{"compound": "Sr2TiTaO6", "space_group": "P-1", "method": "r²SCAN+U", "θCW [K]": -85}
{"compound": "SrP₆N₁₂H₄", "space_group": "Fmm2", "method": "DFT (r2SCAN)", "magnitude of e²qQ/h at the H site [MHz]": 0.233, "highest pure quadrupole resonance frequency of hydrogen [MHz]": 0.185}
{"compound": "Ca₂Ga₂O₅", "space_group": "Ima2", "method": "DFT (r2SCAN)", "remark": "signs depend on the cell's orientation", "Pockels coefficient r33 [pm/V]": -2.25, "Pockels coefficient r13 [pm/V]": 0.91, "Pockels coefficient r51 [pm/V]": 0.89, "Pockels coefficient r23 [pm/V]": 0.52, "Pockels coefficient r42 [pm/V]": 0.36}
{"compound": "LaRhCuGaSn", "space_group": "P4/nmm", "method": "DFT (r2SCAN)", "principal EFG component Vzz at the La site [×10²¹ V/m²]": 7.70, "asymmetry parameter η of the La EFG tensor": 0.00, "magnitude of e²qQ/h at the La site [MHz]": 38.3, "highest pure quadrupole resonance frequency of lanthanum [MHz]": 8.22, "principal EFG component Vzz at the Cu site [×10²¹ V/m²]": 4.17, "asymmetry parameter η of the Cu EFG tensor": 0.00}
{"compound": "Hf₄Fe₄Ge₇", "space_group": "I4/mmm", "method": "DFT (r2SCAN)", "modulus of rigidity (G) [GPa]": 90, "E-modulus [GPa]": 223}
{"compound": "BaMg₂Hg₃O₆", "space_group": "C2/m", "method": "DFT (r2SCAN)", "remark": "doubtful", "average electron effective mass [m0]": 0.45}
{"compound": "InAlWO₆", "space_group": "P3̄1c", "method": "DFT (r2SCAN)", "me* in the ab plane [m0]": 1.4, "electron effective mass along c [m0]": 0.82}
{"compound": "Zr₃Se₂", "space_group": "I4/mmm", "system": "at 3 gigapascals", "method": "r²SCAN+D3(BJ)", "(V − V0)/V0 [%]": -4.011}